Calculated properties

MS2 predicts that CsSbSe₂ (P2₁/c, #14) has a formation enthalpy of -0.8 eV atom⁻¹.
MACE-MPA-0 (machine-learned potential) predicts that BaTiSe₃ (P4mm, #99) has a lowest zone-center optical phonon frequency (negative if imaginary) of -42.73 cm-1.
DFT-r2SCAN gives CeNp5P6 (C2/m) a μ_0M_s of 0.74 T and a spin polarization at EF of -42 %.
DFT-r2SCAN predicts that ordered Mg₀.₅Zn₀.₅In (P4/mmm, #123) has a Mg–In nearest-neighbor distance of 3.10 Å and a Zn–In nearest-neighbor distance of 3.10 Å.
DFT-r2SCAN gives V2RhPd6 (C2/m) a resistivity × MFP, worst axis of 16.8 ×10⁻¹⁶ Ω m².
r2SCAN shifted to the HSE06 gap predicts that GeTa(PO4)3 (R3c) has a photon energy at which the direct absorption coefficient reaches 1 μm⁻¹ of 5.74 eV, a calculated absorption onset energy minus bandgap of 0.14 eV, a photon energy at which the direct absorption coefficient reaches 10 μm⁻¹ of 6.02 eV, an α_dir(589 nm) of 0.00 per μm and an ideal solar cell efficiency for a 0.5 μm thick absorber with direct absorption only of 0.0 %.
optB86b-vdW predicts that Hf₂Zr₂N₃ (I4/mmm, #139) (using the Hf₂Nb₂N₃ cell parameters) has a density of states N(E) averaged over approximately EF ± 0.2 eV of 0.486 states/eV per atom.
r2SCAN+U predicts that ZnCoF₅ (C2/c, #15) has an energy above the convex hull of 33 meV/atom and a theoretical density of 4.29 g/cm3.
DFT-PBEsol gives ordered Ga₀.₇₅Al₀.₂₅N (P4̄3m, #215) ((001) plane strained biaxially by +1.6%) a strain-induced change in total energy of 4.365 meV/atom and a mean in-plane stress σ∥ (positive = tensile) of 3.943 GPa.
r2SCAN+rVV10 predicts that C₉H₁₀EuN₃O₉ (P1̄, #2) has an energy above the convex hull of 159 meV/atom, an E_coh per atom of 5.05 eV atom⁻¹ and a theoretical density of 2.36 g/cm3.
r2SCAN+rVV10 shifted to the HSE06 gap gives CuNpCl₅ (C2/c, #15) a nb(589 nm) of 2.08, a refractive index n at 41° from [100] (λ = 589 nm) of 2.38 and a n at 589 nm along the indicatrix axis 13° from the crystallographic c axis of 3.62.
r2SCAN+rVV10 predicts that KInBr₂ (P2₁/m, #11) has a bulk modulus of 13 GPa.
r2SCAN+rVV10 gives Ga₂SnTe₄ (I422, #97) a total magnetic moment per atom of 0.0 μB per atom.
r2SCAN+rVV10 predicts that Ac2Th (I4/mmm) has a theoretical density of 9.63 g/cm3, a decomposition energy (negative if stable) of 98 meV/atom, an E_coh per atom of 4.59 eV atom⁻¹ and a density of states at the Fermi level of 1.11 per eV per atom.
DFT-r2SCAN gives HgPu2F7 (Cmmm) a Pu spin moment magnitude (with SOC) of 3.81 Bohr magnetons.
DFT-r2SCAN gives Sc₂PdGa (P4/mmm, #123) a magnitude of CQ(Pd) of 41.4 MHz, a position of the highest-frequency peak in the palladium NQR spectrum of 12.4 MHz, an EFG Vzz (Ga) of 0.56 ×10²¹ V/m², a quadrupole asymmetry parameter for gallium of 0.00, a magnitude of CQ(Ga) of 2.33 MHz and a position of the highest-frequency peak in the gallium NQR spectrum of 1.16 MHz.